Q: What does r2SCAN meta-GGA give for tetragonal Al4Au3Sr2Ge in No. 115?
A: The bare Drude plasma energy is 4.88 eV, the smallest principal value of unscreened ħω_p is 3.02 eV, the ħω of the lowest plasmon is 12.57 eV, the Q_LSP (−ε′/ε″) at 633 nm is 0.50, the total solar absorptance of an opaque surface is 34 % and the T_lum (film thickness 10 nm) is 31 %.

Q: What does r2SCAN meta-GGA give for monoclinic Mo2La2C3 in No. 12?
A: The bare Drude plasma energy is 2.83 eV, the smallest principal value of unscreened ħω_p is 2.21 eV, the ħω of the lowest plasmon is 14.81 eV, the Q_LSP (−ε′/ε″) at 633 nm is 0.04, the total solar absorptance of an opaque surface is 48 % and the T_lum (film thickness 10 nm) is 34 %.

Q: What does r2SCAN meta-GGA give for LiTh2Si2 in P4/mbm?
A: The bare Drude plasma energy is 2.86 eV, the smallest principal value of unscreened ħω_p is 2.13 eV, the ħω of the lowest plasmon is 14.58 eV, the total solar absorptance of an opaque surface is 46 %, the T_lum (film thickness 10 nm) is 19 % and the spectral extent of optical hyperbolicity is 0.00 eV.

Task: estimate the r2SCAN meta-GGA result for tetragonal Ni3Ca5 in No. 140.
Answer: bare Drude plasma energy 2.06 eV, smallest principal value of unscreened ħω_p 1.94 eV, ħω of the lowest plasmon 8.56 eV, Q_LSP (−ε′/ε″) at 633 nm 0.41, total solar absorptance of an opaque surface 40 % and T_lum (film thickness 10 nm) 32 %

Q: What does r2SCAN meta-GGA give for Sc3Ni4Ge2Si2 in Immm?
A: The bare Drude plasma energy is 2.73 eV, the smallest principal value of unscreened ħω_p is 2.06 eV, the ħω of the lowest plasmon is 17.03 eV, the total solar absorptance of an opaque surface is 48 %, the T_lum (film thickness 10 nm) is 24 % and the spectral extent of optical hyperbolicity is 0.00 eV.

Q: What does r2SCAN meta-GGA give for orthorhombic Pt2Y3Si2 in No. 63?
A: The bare Drude plasma energy is 3.07 eV, the smallest principal value of unscreened ħω_p is 1.76 eV, the ħω of the lowest plasmon is 15.48 eV, the total solar absorptance of an opaque surface is 50 %, the T_lum (film thickness 10 nm) is 30 % and the spectral extent of optical hyperbolicity is 0.00 eV.

Q: What does r2SCAN meta-GGA give for tetragonal SnRh6Ta in No. 123?
A: The bare Drude plasma energy is 4.64 eV, the smallest principal value of unscreened ħω_p is 4.03 eV, the ħω of the lowest plasmon is 23.75 eV, the total solar absorptance of an opaque surface is 36 %, the T_lum (film thickness 10 nm) is 11 % and the spectral extent of optical hyperbolicity is 0.00 eV.

Task: estimate the r2SCAN meta-GGA result for tetragonal InAgHf2 in No. 123.
Answer: bare Drude plasma energy 4.56 eV, smallest principal value of unscreened ħω_p 3.80 eV, ħω of the lowest plasmon 13.34 eV, Q_LSP (−ε′/ε″) at 633 nm 0.39, total solar absorptance of an opaque surface 41 % and T_lum (film thickness 10 nm) 34 %

Task: estimate the r2SCAN meta-GGA result for tetragonal ZnAgRu in No. 129.
Answer: bare Drude plasma energy 5.05 eV, smallest principal value of unscreened ħω_p 2.85 eV, ħω of the lowest plasmon 11.53 eV, Q_LSP (−ε′/ε″) at 633 nm 0.44, total solar absorptance of an opaque surface 34 % and T_lum (film thickness 10 nm) 17 %

Task: estimate the r2SCAN meta-GGA result for La4Ni3Si in Pmm2.
Answer: bare Drude plasma energy 2.50 eV, smallest principal value of unscreened ħω_p 2.14 eV, ħω of the lowest plasmon 11.88 eV, total solar absorptance of an opaque surface 43 %, T_lum (film thickness 10 nm) 22 % and spectral extent of optical hyperbolicity 0.00 eV

Q: What does r2SCAN meta-GGA give for orthorhombic Al4AgBa3 in No. 59?
A: The bare Drude plasma energy is 2.09 eV, the smallest principal value of unscreened ħω_p is 0.80 eV, the ħω of the lowest plasmon is 9.85 eV, the total solar absorptance of an opaque surface is 48 %, the T_lum (film thickness 10 nm) is 29 % and the spectral extent of optical hyperbolicity is 0.00 eV.

Task: estimate the r2SCAN meta-GGA result for La2In8Ga in P4/mmm.
Answer: bare Drude plasma energy 4.84 eV, smallest principal value of unscreened ħω_p 4.59 eV, ħω of the lowest plasmon 11.71 eV, Q_LSP (−ε′/ε″) at 633 nm 0.86, total solar absorptance of an opaque surface 26 % and T_lum (film thickness 10 nm) 22 %

Task: estimate the r2SCAN meta-GGA result for orthorhombic Re4ThSi2 in No. 58.
Answer: bare Drude plasma energy 1.99 eV, smallest principal value of unscreened ħω_p 1.05 eV, ħω of the lowest plasmon 20.12 eV, total solar absorptance of an opaque surface 48 %, T_lum (film thickness 10 nm) 18 % and spectral extent of optical hyperbolicity 0.00 eV

Task: estimate the r2SCAN meta-GGA result for orthorhombic IrW3Ta4 in No. 47.
Answer: bare Drude plasma energy 5.26 eV, smallest principal value of unscreened ħω_p 4.95 eV, ħω of the lowest plasmon 23.77 eV, Q_LSP (−ε′/ε″) at 633 nm 0.18, total solar absorptance of an opaque surface 37 % and T_lum (film thickness 10 nm) 17 %

Q: What does r2SCAN meta-GGA give for NbNiGa in P-6m2?
A: The bare Drude plasma energy is 2.85 eV, the smallest principal value of unscreened ħω_p is 2.16 eV, the ħω of the lowest plasmon is 18.97 eV, the total solar absorptance of an opaque surface is 43 %, the T_lum (film thickness 10 nm) is 16 % and the spectral extent of optical hyperbolicity is 0.00 eV.

Q: What does r2SCAN meta-GGA give for Nb3Ru4Zn in I4/mmm?
A: The bare Drude plasma energy is 3.11 eV, the smallest principal value of unscreened ħω_p is 2.04 eV, the ħω of the lowest plasmon is 13.25 eV, the total solar absorptance of an opaque surface is 41 %, the T_lum (film thickness 10 nm) is 10 % and the spectral extent of optical hyperbolicity is 0.00 eV.

Q: What does r2SCAN meta-GGA give for Y4In3Ga in P4/mmm?
A: The bare Drude plasma energy is 3.57 eV, the smallest principal value of unscreened ħω_p is 3.12 eV, the ħω of the lowest plasmon is 12.73 eV, the Q_LSP (−ε′/ε″) at 633 nm is 0.11, the total solar absorptance of an opaque surface is 39 % and the T_lum (film thickness 10 nm) is 18 %.

Q: What does r2SCAN meta-GGA give for Sc4Pd5Au in C2/m?
A: The bare Drude plasma energy is 4.14 eV, the smallest principal value of unscreened ħω_p is 3.57 eV, the ħω of the lowest plasmon is 10.66 eV, the Q_LSP (−ε′/ε″) at 633 nm is 0.11, the total solar absorptance of an opaque surface is 42 % and the T_lum (film thickness 10 nm) is 37 %.

Task: estimate the r2SCAN+rVV10 result for Bi3P in R3m.
Answer: bare Drude plasma energy 1.92 eV, smallest principal value of unscreened ħω_p 1.76 eV, ħω of the lowest plasmon 15.08 eV, Q_LSP (−ε′/ε″) at 633 nm 0.02, total solar absorptance of an opaque surface 31 % and T_lum (film thickness 10 nm) 8 %

Task: estimate the r2SCAN meta-GGA result for rhombohedral Sn2Cd2BaNa2 in No. 166.
Answer: bare Drude plasma energy 1.64 eV, smallest principal value of unscreened ħω_p 1.26 eV, ħω of the lowest plasmon 9.74 eV, total solar absorptance of an opaque surface 54 %, T_lum (film thickness 10 nm) 26 % and spectral extent of optical hyperbolicity 0.00 eV

Task: estimate the r2SCAN+rVV10 result for monoclinic Y5SiSe5 in No. 12.
Answer: bare Drude plasma energy 2.90 eV, smallest principal value of unscreened ħω_p 2.57 eV, ħω of the lowest plasmon 1.08 eV, above-plasmon transparency window width 0.26 eV, total solar absorptance of an opaque surface 70 % and T_lum (film thickness 10 nm) 63 %

Q: What does r2SCAN meta-GGA give for tetragonal Ga10NiCoSc2 in No. 123?
A: The bare Drude plasma energy is 4.80 eV, the smallest principal value of unscreened ħω_p is 3.01 eV, the ħω of the lowest plasmon is 14.95 eV, the total solar absorptance of an opaque surface is 40 %, the T_lum (film thickness 10 nm) is 16 % and the spectral extent of optical hyperbolicity is 0.00 eV.

Q: What does r2SCAN meta-GGA give for CoBe in Pm-3m?
A: The bare Drude plasma energy is 7.22 eV, the ħω of the lowest plasmon is 20.20 eV, the Q_LSP (−ε′/ε″) at 633 nm is 0.03, the total solar absorptance of an opaque surface is 35 %, the T_lum (film thickness 10 nm) is 26 % and the mean imaginary dielectric constant ε₂ due to interband transitions at wavelengths of 800 to 2500 nm is 11.

Task: estimate the r2SCAN meta-GGA result for hexagonal Rh3Y2Ge in No. 194.
Answer: bare Drude plasma energy 3.28 eV, smallest principal value of unscreened ħω_p 2.50 eV, ħω of the lowest plasmon 12.22 eV, total solar absorptance of an opaque surface 41 %, T_lum (film thickness 10 nm) 17 % and spectral extent of optical hyperbolicity 0.00 eV